Computed values

crystal & symmetry & functional & r²SCAN+U emission energy Eem of Mn²⁺ [eV] \\
\hline
MgCs2Cl4 & Pnma, orthorhombic & r2SCAN+U, scaled to measurement & 2.26 \\